Task: estimate the r2SCAN+rVV10 result for In₃Sc₂YSe₆ in C2/m.
Answer: isochoric heat capacity C_V at T = 50 K 139 J/(mol K), isochoric heat capacity C_V at T = 100 K 229 J/(mol K), isochoric heat capacity C_V at T = 200 K 277 J/(mol K), isochoric heat capacity C_V at T = 298 K 289 J/(mol K), isochoric heat capacity C_V at T = 600 K 296 J/(mol K) and isochoric heat capacity C_V at T = 1000 K 299 J/(mol K)

Task: estimate the r2SCAN meta-GGA result for Pt₃Zr₅ in P6₃/mcm.
Answer: isochoric heat capacity C_V at T = 50 K 91.2 J/(mol K), isochoric heat capacity C_V at T = 100 K 155.2 J/(mol K), isochoric heat capacity C_V at T = 200 K 186.4 J/(mol K), isochoric heat capacity C_V at T = 298 K 193.6 J/(mol K), isochoric heat capacity C_V at T = 600 K 197.6 J/(mol K) and isochoric heat capacity C_V at T = 1000 K 199.2 J/(mol K)